[r²SCAN+rVV10] Br5 In2 Rb1 Zn1 (I4/mcm, No. 140): mean atoms-in-molecules (AIM) charge on Rb = 0.85 e, mean atoms-in-molecules (AIM) charge on Zn = 1.01 e, mean atoms-in-molecules (AIM) charge on In = 0.74 e, mean atoms-in-molecules (AIM) charge on Br = -0.67 e
[r2SCAN meta-GGA] Hf4 P1 Se5 (C2/m, No. 12): principal component of the electric field gradient at the phosphorus site = -0.53 ×10²¹ V/m², asymmetry parameter η of the P EFG tensor = 0.64
[r2SCAN meta-GGA] Cu1 S7 Sn1 Tb3 (P6_3, No. 173): principal component of the electric field gradient at the copper site = 9.54 ×10²¹ V/m², asymmetry parameter η of the Cu EFG tensor = 0.00, Cu NQCC (absolute value) = 50.8 MHz, max. NQR freq. (Cu) = 25.4 MHz, principal component of the electric field gradient at the tin site = -3.14 ×10²¹ V/m², asymmetry parameter η of the Sn EFG tensor = 0.00
[HSE06 hybrid DFT] Na2Al2SeS3 (C2): calculated min. direct gap = 4.476 eV, reciprocal of the direction-averaged inverse hole effective mass = 1.576 mₑ
[DFT-LDA] Pd2GeS6 (C2/m): onset of the high-absorption region (α ≥ 10/μm) = 1.169 eV, reflectance at 589 nm = 52.32 %, refractive index at 589 nm = 4.014, k (589 nm) = 2.922, refractive index at 193 nm = 2.046, k (193 nm) = 1.557
[MACE-MPA-0 (machine-learned potential)] TaTi2SiC4 (P3m1), -2.4% uniaxial strain along [0001], other dimensions held: lowest optical phonon frequency at Γ (imaginary shown as negative) = 73.25 cm-1
[r²SCAN shifted to the HSE06 gap] CuAu3F9 (C2221): long-wavelength refractive index = 2.18, ε_∞ = 4.74, refractive index at 589 nm = 2.73, zero-frequency electronic birefringence Δn(0) = 1.001, 589 nm birefringence = 1.791, lowest photon energy with direct absorption coefficient α_dir ≥ 1 μm⁻¹ = 1.95 eV
[r²SCAN+rVV10] Ba2Bi2O2S3 (C2/m), (001) surface, ending in half a plane of S over Bi: mean tensile surface stress (τ_11 + τ_22)/2 = -0.1 N/m
[r2SCAN meta-GGA] C1 Sn1 Th3 (Cmcm, No. 63): unscreened plasma frequency = 3.02 eV, Fermi velocity v_F (rms) = 3.57 ×10⁵ m/s, resistivity–mean free path product (ρλ) = 20.6 ×10⁻¹⁶ Ω m², smallest intraband plasma frequency = 2.11 eV, Drude plasma energy (maximum over directions) = 4.01 eV, ρλ product along the best axis = 12.7 ×10⁻¹⁶ Ω m²
[r2SCAN meta-GGA] Ba8 In2 Sn1 (C2/m, No. 12): Ba 5d partial density of states at the Fermi level per eV per Ba atom = 0.35, In 5s partial density of states at the Fermi level per eV per In atom = 0.017, In 5p partial density of states at the Fermi level per eV per In atom = 0.27, Sn 5s partial density of states at the Fermi level per eV per Sn atom = 0.017, Sn 5p partial density of states at the Fermi level per eV per Sn atom = 0.12
[r2SCAN meta-GGA] Tb(HCO2)3 (R3m, No. 160): dominant Raman mode frequency = 3063 cm-1, percent area of the most intense Raman band = 27, absolute Raman scattering efficiency of the strongest line = 99 ×10⁻⁹ per cm per sr, sum of the scattering efficiencies of all Raman lines = 370 ×10⁻⁹ per cm per sr, average electronic dielectric constant = 2.97
[r²SCAN+rVV10] Ag1 Au1 Sn2 Te4 (P2/m, No. 10): Ag 4d partial density of states at the Fermi level per eV per Ag atom = 0.070, Au 5d partial density of states at the Fermi level per eV per Au atom = 0.22, Sn 5s partial density of states at the Fermi level per eV per Sn atom = 0.14, Sn 5p partial density of states at the Fermi level per eV per Sn atom = 0.12, Te 5s partial density of states at the Fermi level per eV per Te atom = 0.017, Te 5p partial density of states at the Fermi level per eV per Te atom = 0.38
[r2SCAN meta-GGA] C2 La1 Rh1(112) slab (P4_1, No. 76): E_surf = 1.19 J m⁻²
[r²SCAN+rVV10] film of cubic BaMoO3(100) on tetragonal SrO2(001): minimum atom–atom distance between film and substrate = 1.69 Å, dipole potential step across the interface = -1.84 eV
[HSE06 hybrid DFT] wurtzite AlN (P63mc), Li on Al's site next to Ti on Al's site: (1+/0) charge transition level above the VBM = 0.61 eV, (1+/0) charge transition level below the CBM = 4.99 eV, (0/1−) charge transition level above the VBM = 1.33 eV, (0/1−) charge transition level below the CBM = 4.27 eV, (1−/2−) charge transition level above the VBM = 4.58 eV, (1−/2−) charge transition level below the CBM = 1.02 eV
[r2SCAN meta-GGA] gamma-eucryptite (LiAlSiO4) (Pc): 3p orbital population per Al atom (occupied states) = 0.7, occupied Al 3p band centre relative to the VBM = -3.41 eV, 3p orbital population per Si atom (occupied states) = 0.9, occupied Si 3p band centre relative to the VBM = -3.88 eV, 2p orbital population per O atom (occupied states) = 5.2, occupied O 2p band centre relative to the VBM = -2.25 eV
[r2SCAN meta-GGA] K3 N2 Na1 O5 (Immm, No. 71): ΔE_hull = 55 meV per atom, E_coh = 3.53 eV/atom, density = 2.10 g cm⁻³
[HSE06 hybrid DFT] Al1 Cu1 S1 Se1 (I2_12_12_1, No. 24): calculated band-gap energy = 2.63 eV
[DFT (PBEsol)] Cd1 Ge1 Rb2 Te4 (I-42m, No. 121): cell volume per atom = 34.1 Å3/atom
[r2SCAN meta-GGA] LuFe2Si2 (I4/mmm): Lu 5d partial density of states at the Fermi level per eV per Lu atom = 0.34, Lu 4f partial density of states at the Fermi level per eV per Lu atom = 0.002, Fe 3d partial density of states at the Fermi level per eV per Fe atom = 0.37, Si 3p partial density of states at the Fermi level per eV per Si atom = 0.13
[r2SCAN meta-GGA] amorphous B51Mg26Si13Ca10 oxide (remark: a learned potential made the glass): DC dielectric constant = 6.397
[r2SCAN meta-GGA] Co1 Fe6 Ge1 (R-3m, No. 166): bare Drude plasma energy = 5.40 eV, lowest principal unscreened plasma frequency = 5.13 eV, lowest plasmon energy ħω_pl = 16.86 eV, −ε_1/ε_2 at 633 nm = 0.16, solar energy absorption of an opaque layer = 38 %, visible light transmittance of a 10 nm film = 24 %
[r²SCAN+rVV10] film of hexagonal Zr(0001) on cubic BP(111)B (remark: this method failed a lab check: work of separation): work of interfacial separation = 3.83 J m⁻²
[PET-OMat-S (machine-learned potential)] AgHg2Cu3 (P-3m1) (remark: without LO-TO splitting): maximum zone-center phonon frequency (no LO-TO splitting) = 151 cm-1
[r2SCAN meta-GGA] Nb1 Rh6 Sn1 (P4/mmm, No. 123): D(E_F) with spin-orbit interaction = 0.55 per eV per atom
[strained cells' levels (r²SCAN, without spin-orbit coupling)] Sr-åkermanite (Sr2MgSi2O7) (P-42_1m, No. 113): hole deformation potential Ξ_h = 2.3 eV
[r²SCAN's bands fitted to HSE06's (with spin-orbit coupling)] Cu3 Mg2 O6 Sb1 (R-3c, No. 167): input bandgap (HSE06+SOC) = 2.50 eV
[BLYP] Na3Ca3AlP4 (P63mc), Sb substituting for P (4-fold site), 1 in 16 (remark: doubtful: it includes the strain energy of another functional's geometry): ΔE_sub = 0.67 eV
[DFT (PBEsol)] Ba1 Cd1 Rh2 (R-3m, No. 166): cell volume per atom = 24.8 Å3/atom
[HSE06+SOC] ZnO/Mg0.125Cd0.125Zn0.75O interface on ZnO(10−10): ΔE_c (Mg0.125Cd0.125Zn0.75O relative to ZnO) = -0.0949 eV, calculated bandgap of ZnO = 2.47 eV, calculated bandgap of Mg0.125Cd0.125Zn0.75O = 2.42 eV
[r²SCAN+rVV10] film of orthorhombic Sb2S3(100) on cubic IrP3(110): work of interfacial separation = 1.07 J m⁻², minimum atom–atom distance between film and substrate = 2.10 Å, dipole potential step across the interface = 0.33 eV
[r²SCAN+U] La2 Mo1 O5 (I4/m, No. 87): 5d orbital population per La atom (occupied states) = 1.1, occupied La 5d band centre relative to the VBM = -3.56 eV, 4f orbital population per La atom (occupied states) = 0.2, occupied La 4f band centre relative to the VBM = -2.47 eV, 4d orbital population per Mo atom (occupied states) = 3.9, occupied Mo 4d band centre relative to the VBM = -4.13 eV